Computed values

Formula, Space group, Method, Result
monoclinic Ag3In(PO4)2, "C2/m, #12", DFT (r2SCAN), unit-cell volume (Z = 2) 353.6 Å³
monoclinic K2TaNbO6, "C2, #5", DFT-PBEsol, unit-cell volume 313.4 Å³; number of formula units Z 2
LuAl2CNO, R-3m, MACE-MPA-0+D3(BJ) (machine-learned potential), unit-cell volume (hexagonal axes) 419.1 Å³; number of atoms in the cell 36
triclinic Ca2RuO5, "P-1, #2", DFT (r2SCAN), unit-cell volume 249.3 Å³; number of formula units Z 2; volume per atom 15.58 Å³
tetragonal La4SnSiGe4, "P4/m, #83", PET-OMat-S (machine-learned potential), unit-cell volume 257.1 Å³; number of atoms in the cell 10; volume per atom 25.71 Å³
β-sodium ferrite, -, r2SCAN+U, unit-cell volume (16 atoms) 217.4 Å³; volume per atom 13.59 Å³
Ti11Ni4Ga9, Cmmm, DFT (r2SCAN), unit-cell volume 710.9 Å³; number of formula units Z 2; volume per atom 14.81 Å³
TiSbO2, Pmc21, r2SCAN+U+rVV10, unit-cell volume (Z = 20) 1223 Å³
tetragonal Cs2SnPbCl6, "P4/mmm, #123", DFT (LDA), unit-cell volume 325.0 Å³; number of atoms in the cell 10
monoclinic K4CuAgSbBi, "Cm, #8", DFT (r2SCAN), unit-cell volume 545.9 Å³; number of formula units Z 2
CO2, P3221, SevenNet-l3i5+D3(BJ) (machine-learned potential), unit-cell volume 67.72 Å³; number of formula units Z 3; volume per atom 7.525 Å³
In7AlAs8, F-43m, r2SCAN+rVV10, unit-cell volume (64 atoms) 1752 Å³
orthorhombic NaTiO2, "Pmmn, #59", DFT (r2SCAN), unit-cell volume (Z = 2) 84.40 Å³; volume per atom 10.55 Å³
trigonal SnOS, "P3m1, #156", vdW-DF, unit-cell volume (Z = 1) 59.99 Å³
FeGe2, I4/mcm, DFT (r2SCAN), unit-cell volume (12 atoms) 171.8 Å³; volume per atom 14.32 Å³
rhombohedral Sc2Al2BN5, "R3m, #160", PET-MAD-S 1.6 (machine-learned potential), unit-cell volume (hexagonal axes) 335.7 Å³; number of atoms in the cell 30